DFT results

## HfZrCo2Zn (Imm2)
r2SCAN+SOC results
μ_orb of Co (spins ∥ c): 0.047 μ_B
m_orb(Hf) for M ∥ b: -0.004 μ_B
m_orb(Zr) for M ∥ b: -0.002 μ_B
m_orb(Co) for M ∥ b: 0.050 μ_B

## FeNiPt4Ga2 (P4/mmm)
r2SCAN+SOC results
μ_orb of Ni (spins ∥ c): 0.020 μ_B
μ_orb of Pt (spins ∥ c): 0.009 μ_B
μ_orb of Pt (spins ∥ a): 0.012 μ_B

## Sc2Co (I4/mcm)
r2SCAN+SOC results
μ_orb of Co (spins ∥ c): 0.036 μ_B

## V2Ni3Si (R-3m)
r2SCAN+SOC results
μ_orb of V (spins ∥ c): -0.009 μ_B
μ_orb of Ni (spins ∥ c): 0.005 μ_B
μ_orb of V (spins ∥ a): -0.006 μ_B
μ_orb of Ni (spins ∥ a): 0.005 μ_B

## Ni2CrSe6 (C2/m)
r2SCAN+SOC results
m_orb(Ni) for M ∥ b: 0.002 μ_B